Simulation summary

Within DFT (r2SCAN), FeOs4AlB2 (space group P-6m2, No. 187) is found to have a cell volume of 96.32 Å³, a number of atoms in the cell of 8 and a volume per atom of 12.04 Å³.

Within MACE-MPA-0 (machine-learned potential), BaInO3 (space group Pm-3m, No. 221) is found to have a unit-cell volume of 78.38 Å³ and a number of atoms in the cell of 5.

Within DFT (r2SCAN), MgNi2Sb (space group Immm) is found to have a cell volume of 114.1 Å³ and a number of atoms in the cell of 8.

HfTaMoC3 (space group C2/c, No. 15) was studied in PET-MAD-S 1.6 (machine-learned potential), where its conventional cell volume (24 atoms) equals 268.1 Å³.

Within HSE06+D3, Nd2SeS2 (space group Pnma, No. 62) is found to have a conventional cell volume of 469.6 Å³ and a number of atoms in the cell of 20.

Within DFT (r2SCAN), RbC3O3N7 (space group Pca21, No. 29) is found to have a unit cell volume of 762.7 Å³ and a number of formula units Z of 4.

Within DFT (r2SCAN), EuCuSi (space group P63/mmc) is found to have a unit-cell volume (Z = 2) of 125.1 Å³.

Within vdW-DF-cx, HgCl2 (space group Pnma, No. 62) is found to have a unit cell volume (12 atoms) of 324.1 Å³ and a volume per atom of 27.01 Å³.

Within optPBE-vdW, RbZnInBr6 (space group P312, No. 149) is found to have a unit cell volume of 316.5 Å³ and a number of formula units Z of 1.

ordered In0.4Ga0.6Sb (space group I-4m2, No. 119) was studied in PBEsol+D3, where its cell volume equals 618.0 Å³, its number of atoms in the cell equals 20 and its volume per atom equals 30.90 Å³.

Within DFT (LDA), ordered In0.5Ga0.5Se (space group P-6m2, No. 187) is found to have a unit cell volume (8 atoms) of 202.4 Å³.

CaNi2AlSi (space group I-4m2, No. 119) was studied in DFT-PBEsol, where its volume of the conventional unit cell (10 atoms) equals 155.0 Å³.

K2CdSnS4 (space group C2) was studied in hybrid DFT (HSE06), where its unit-cell volume (Z = 2) equals 469.4 Å³ and its volume per atom equals 29.34 Å³.

Within MS-PBEl, CsTaCl6 (space group R-3, No. 148) is found to have a volume of the conventional unit cell (hexagonal axes) of 935.8 Å³ and a number of atoms in the cell of 24.

B2 CoAl (space group Pm-3m) was studied in r²SCAN+rVV10, where its unit-cell volume equals 22.37 Å³ and its number of atoms in the cell equals 2.

Within rSCAN, Rh2AgGe (space group Fm-3m, No. 225) is found to have a unit-cell volume (Z = 4) of 232.3 Å³ and a volume per atom of 14.52 Å³.

InGaS3 (space group Cc, No. 9) was studied in DFT (r2SCAN), where its cell volume V equals 475.4 Å³ and its number of formula units Z equals 4.

LuScAs2O8 (space group I-4m2) was studied in r²SCAN+SOC, where its cell volume V (Z = 2) equals 289.6 Å³.

Within SevenNet-l3i5 (machine-learned potential), Mg3SSe2 (space group P3m1, No. 156) is found to have a cell volume V of 153.8 Å³ and a number of atoms in the cell of 6.

MgMoB4 (space group P6/mmm, No. 191) was studied in DFT (r2SCAN), where its unit cell volume (6 atoms) equals 54.24 Å³.

Within DFT (LDA), β-GaSe (space group P63/mmc) is found to have a unit cell volume (8 atoms) of 188.9 Å³.

Within DFT (r2SCAN), ScBiO3 (space group Pnma) is found to have a volume of the conventional unit cell (Z = 4) of 261.5 Å³ and a volume per atom of 13.08 Å³.

Within HISS, WMoSi2C4 (space group P3m1, No. 156) is found to have a cell volume of 89.74 Å³ and a number of formula units Z of 1.

Within DFT-PBEsol, Pb3ZrHf2O9 (space group Cmmm, No. 65) is found to have a cell volume (30 atoms) of 420.1 Å³.

Sn4S6TeSe (space group Pm, No. 6) was studied in PBE+D3(BJ), where its volume of the conventional unit cell equals 291.7 Å³ and its number of formula units Z equals 1.

Within r²SCAN+rVV10, CsFeNpS3 (space group Cmcm) is found to have a unit-cell volume (Z = 4) of 644.6 Å³.

Fe2Ir3 (space group R-3m, No. 166) was studied in SevenNet-l3i5 (machine-learned potential), where its unit cell volume (hexagonal axes) equals 192.9 Å³, its number of formula units Z equals 3 and its volume per atom equals 12.86 Å³.

WIr (space group Pnma) was studied in DFT (r2SCAN), where its cell volume V equals 119.4 Å³ and its number of atoms in the cell equals 8.

Within DFT (r2SCAN), Hf3O4 (space group C2/c, No. 15) is found to have a unit cell volume (140 atoms) of 1851 Å³ and a volume per atom of 13.22 Å³.

Y3PbC (space group Pm-3m, No. 221) was studied in DFT (r2SCAN), where its unit cell volume (5 atoms) equals 118.2 Å³ and its volume per atom equals 23.65 Å³.

Sc2IrCo (space group Fm-3m, No. 225) was studied in DFT (LDA), where its unit cell volume (Z = 4) equals 240.0 Å³ and its volume per atom equals 15.00 Å³.

ordered RuGe0.25Si0.75 (space group Pm, No. 6) was studied in DFT-PBE, where its unit-cell volume equals 112.9 Å³, its number of atoms in the cell equals 8 and its volume per atom equals 14.11 Å³.